[r²SCAN+rVV10] Au(001) on NaCl(110) (rock salt structure): spacing = 2.80 Å
[r²SCAN] Cs2PtH4 (P42/mnm): energy above hull = 0.0 meV/atom, cohesive energy = 2.83 eV/atom, density = 4.58 g/cm³, formation energy with spin-orbit coupling = -0.481 eV/atom
[r²SCAN+rVV10] SrYAgTe2Se (Cmcm), temperature: 300 K: lattice thermal conductivity = 1.5 W/(m K), isotopically pure lattice thermal conductivity = 1.5 W/(m K), lattice thermal conductivity in 100 nm grains = 1.1 W/(m K), lattice thermal diffusivity = 1.1 mm²/s, isochoric heat capacity = 1.42 MJ/(m³ K), heat capacity weighted anharmonic linewidth percent of frequency = 2.4
[r²SCAN] MgWB4 (magnesium tungsten boride) (Immm): unscreened plasma energy of free electrons = 4.52 eV, least unscreened plasma energy over polarisations = 3.25 eV, lowest plasmon = 23.52 eV, plasmonic quality −ε1/ε2 at 633 nm = 0.21, sunlight absorbed by an opaque piece = 44 %, daylight through a 10 nm film = 40 %
[HSE06] Nb1.75Fe0.25O5 (C2/c), chemically disordered alloy: computed band gap = 2.36 eV
[r²SCAN with HSE06 band edges] Lu2SiO5 (LSO) (P21/c), Zr_Lu, 4e (0.36, 0.14, 0.01), under optimal growth conditions for forming this defect: formation energy with Fermi level in mid gap = -0.39 eV
[GGA-PBEsol] InGaSTe2 (Cc) (remark: doubtful): static dielectric constant = 13.4
[r²SCAN+U] MnInF5 (manganese indium fluoride) (Immm): mean Bader basin volume (Mn) = 11.9 Å³, mean Bader basin volume (In) = 10.8 Å³, mean Bader basin volume (F) = 16.8 Å³
[r²SCAN with HSE06 band edges] BiSb3O9 (P21/m), Si_Sb, Wyck. 4f, x/a = 0.47, y/b = 0.01, z/c = 0.7: emission width at 300 K (electron capture at charge 0) = 0.67 eV
[r²SCAN] Mg-Ru-Sn compound MgRu2Sn (P4/mmm): resistivity times mean free path along worst axis = 7.72 ×10⁻¹⁶ Ω m², spin polarisation of current = -1 %
[r²SCAN] TiFePd14 (P4/mmm): site moments (Ti) = -0.20 μB, site moments (Fe) = 3.58 μB
[r²SCAN] CdGe3O7 (P-1): density = 5.83 g/cm³, energy above competing phases = 108 meV/atom, cohesive energy = 4.60 eV/atom
[r²SCAN] NbP2 (niobium diphosphide) (P6/mmm): density = 5.802 g/cm³, mean distance to the nearest neighbour = 2.531 Å, lattice constant a = 4.135 Å, lattice constant c = 2.994 Å, mean distance from the P site to its 3 nearest neighbours = 2.387 Å [experimental value: NbP2 (C2/m): density 5.392 g/cm³ (X-ray)]
[r²SCAN+SOC] CaAgSb (calcium silver antimonide) (Pnma) (remark: The undoped crystal's own electrons and holes change the coefficient by 10 μV/K or more up to 10¹⁸ per cm³ at 300 K, up to 10¹⁹ at 600 K and up to 10¹⁹ at 900 K, and the second set's often at heavier doping and lower temperature too. Those values hang on the gap, and on giving electrons and holes the same relaxation time. r2SCAN usually makes a gap too narrow. HSE06 gives these bands a gap of 0.33 eV): undoped conductivity over relaxation time (c, 600 K) = 1.3 ×10¹⁸ per Ω m s, undoped conductivity over relaxation time (c, 900 K) = 3.3 ×10¹⁸ per Ω m s
[r²SCAN] Ba14Au6N3 (barium gold nitride) (P3m1): plasma frequency = 1.16 eV, rms Fermi velocity = 1.84 ×10⁵ m/s, resistivity times mean free path = 72.6 ×10⁻¹⁶ Ω m², lowest plasma frequency = 1.08 eV, highest plasma frequency = 1.31 eV, resistivity times mean free path along best axis = 59.3 ×10⁻¹⁶ Ω m²
[r²SCAN+D3(BJ)] ordered WS0.75Se1.25 (P3m1) (remark: without LO-TO splitting): highest zone-center phonon = 422 cm-1
[r²SCAN+U] SrMgNi(PO4)2 (P-1): rms displacement at 298 K (Ni, a) = 0.074 Å, rms displacement at 298 K (Ni, b) = 0.079 Å, rms displacement at 298 K (Ni, c) = 0.074 Å, rms displacement at 298 K (P, a) = 0.064 Å, rms displacement at 298 K (P, b) = 0.078 Å, rms displacement at 298 K (P, c) = 0.072 Å
[r²SCAN] Ti-V-Ir compound Ti2VIr (Ama2): electrons per atom (filled shells, Ti 3d) = 3.0, band centre from the Fermi level (filled shells, Ti 3d) = -1.63 eV, electrons per atom (filled shells, V 3d) = 3.9, band centre from the Fermi level (filled shells, V 3d) = -1.50 eV, electrons per atom (filled shells, Ir 5d) = 7.9, band centre from the Fermi level (filled shells, Ir 5d) = -3.37 eV
[r²SCAN+rVV10] Ti2Se5 (titanium selenide) (P21/m): formation energy = -1.11 eV/atom
[r²SCAN] LuPdGa2 (Cmcm): permittivity at 633 nm (ε1) = -2.8, permittivity at 633 nm (ε2) = 19
[r²SCAN+rVV10] RaPtCl5 (radium platinum chloride) (C2/c): field gradient Vzz (Ra) = 12.9 ×10²¹ V/m², field gradient's asymmetry (Ra) = 0.36
[r²SCAN] Ca3Ce2NpN6 (calcium cerium neptunium nitride) (C2/m): site moments (Ce) = 0.09 μB, site moments (Np) = 2.58 μB
[r²SCAN+rVV10] BaEuMgAs2 (barium europium magnesium arsenide) (Cmc21): volume = 29.0 Å³/atom
[r²SCAN+rVV10] spinel Lu2MgSe4, temperature: 300 K: frequency below which heat is carried (50%) = 30 cm-1, frequency below which heat is carried (90%) = 73 cm-1